* TaWSe4 (P-6m2, No. 187): r²SCAN+rVV10 cell volume 129.1 Å³, number of atoms in the cell 6
* Ru6Zn4SiGe (C2/m, No. 12): r²SCAN conventional cell volume 317.8 Å³, number of atoms in the cell 24, volume per atom 13.24 Å³
* GdYIr3Ga (R3m, No. 160): PET-OMat-S (machine-learned potential) conventional cell volume (hexagonal axes, 18 atoms) 328.0 Å³, volume per atom 18.22 Å³
* TlCl (Fm-3m, No. 225): PET-MAD-S 1.6 (machine-learned potential) unit cell volume 266.8 Å³, number of atoms in the cell 8
* Na2PtH4 (I4/mmm, No. 139): PBE cell volume V 186.8 Å³, number of atoms in the cell 14
* Co2Pd2GeSi3 (Pm): PBEsol unit cell volume 105.7 Å³, number of formula units Z 1
* Mn3Co6Ge2P (Immm): r²SCAN unit cell volume 270.5 Å³, number of formula units Z 2
* NaLuO2 (R-3m, No. 166): r²SCANh unit cell volume (hexagonal axes) 156.4 Å³, number of atoms in the cell 12
* NdIrSi3 (I4mm, No. 107): PBEsol conventional cell volume 171.6 Å³, number of formula units Z 2
* PrAlO3 (R-3c): LDA unit cell volume (hexagonal axes, Z = 6) 311.4 Å³
* Cr2Te3 (P-31c, No. 163): PBE conventional cell volume 506.2 Å³, number of formula units Z 4
* C16H14O4S (P-1, No. 2): r²SCAN+rVV10 volume of the conventional unit cell 700.7 Å³, number of atoms in the cell 70, volume per atom 10.01 Å³
* PbCd3S4 (Cm, No. 8): PET-MAD-S 1.6 (machine-learned potential) unit cell volume (Z = 2) 414.0 Å³, volume per atom 25.88 Å³
* Sr2Pd3Ga4Si (P-4m2, No. 115): r²SCAN unit cell volume 198.1 Å³, number of atoms in the cell 10, volume per atom 19.81 Å³
* In3Sb2As (C2221): LDA cell volume V (Z = 4) 763.6 Å³
* BaReH9 (P6_3/mmc, No. 194): r²SCAN volume of the unit cell 226.4 Å³, number of atoms in the cell 22